## Nb6Zn7 (space group R-3m), (10-14) surface
DFT (r2SCAN) results
electron work function: 4.10 eV

## tantalum iridium boride TaIrB₃ (space group Cmcm, #63), (151) face
DFT (r2SCAN) results
electron work function: 4.72 eV

## L21 Cu₂HfAl, (111) face, outermost layer half a layer of Cu, subsurface Al
DFT (r2SCAN) results
electron work function: 4.08 eV

## Mg-Rh-Pd-Zn compound MgRhPdZn (space group F4̄3m, #216), (110) face, 6.4 Å thick
DFT (PBEsol) results
electron work function: 4.48 eV

## Mo-Cr compound Mo₄Cr₃ (space group I4/mmm, #139), (110) face, spin-unpolarized
DFT (r2SCAN) results
electron work function: 4.57 eV

## cobalt boride Co₃B (space group Cmcm, #63), (010) face
DFT (r2SCAN) results
electron work function: 4.79 eV

## calcium nickel boride CaNi₄B (space group P6/mmm, #191), (0001) face, outermost layer 3 Ni, subsurface CaB₂
DFT (r2SCAN) results
electron work function: 4.93 eV

## Ca-Au-In compound CaAuIn₂ (space group Cmcm, #63), (110) face, 8.4 Å thick
DFT (r2SCAN) results
electron work function: 3.09 eV

## InGaSSe (space group P2/m), (100) surface, 14.2 Å film
HISS results
electron work function: 5.73 eV

## ZrTiSi4 (space group P-1), (010) surface, 15.1 Å film
HSEsol results
electron work function: 3.84 eV

## lutetium scandium carbide Lu₂Sc₂C₃ (space group I2₁3, #199), (100) face
DFT (r2SCAN) results
electron work function: 3.06 eV

## Co-Pt-Pd compound Co₃PtPd₂ (space group C2/m, #12), (100) face, 21.9 Å thick
r²SCAN+rVV10 results
electron work function: 4.68 eV